Calculated properties

Within EAM (force field), Mg2ZrCu (I4/mmm) (remark: without LO-TO splitting) is found to have an ω_max(Γ) of 325 1/cm. SnAgGe (F-43m, no. 216) was studied in LDA, where its cell volume per atom equals 21.6 Å³ per atom.